Calculated properties

InYO2 (space group R-3m, #166)
functional: GGA-PBEsol
cell volume (hexagonal axes, 12 atoms): 198.5 Å³

Zr3RhAl3Sn2 (space group P-62m, #189)
functional: PET-OMat-S (machine-learned potential)
cell volume: 176.7 Å³
number of formula units Z: 1
volume per atom: 19.63 Å³

RhIr2Te5Se (space group Cm, #8)
functional: r²SCAN
cell volume (Z = 2): 420.7 Å³

Zr4CoGa3 (space group Pmm2, #25)
functional: r²SCAN
cell volume: 149.0 Å³
number of atoms in the cell: 8

HfPtGe (space group P63mc)
functional: PET-MAD-S 1.6 (machine-learned potential)
cell volume (Z = 2): 106.0 Å³
volume per atom: 17.67 Å³

C32H28Cl2CuN4O2 (space group P-1, #2)
functional: r2SCAN+rVV10
cell volume: 666.5 Å³
number of formula units Z: 1

BaSrPb2O6 (space group Fm-3m, #225)
functional: WC
cell volume: 638.0 Å³
number of atoms in the cell: 40

3C-aluminum nitride
functional: PET-OMAD-S (machine-learned potential)
cell volume: 83.98 Å³
number of formula units Z: 4
volume per atom: 10.50 Å³